First-principles data

MACE-MPA-0 (machine-learned potential) predicts that ordered Hf₀.₅Zr₀.₅O₂ (space group Cmmm, No. 65) has a volume of the conventional unit cell of 156.5 Å³ and a number of atoms in the cell of 12.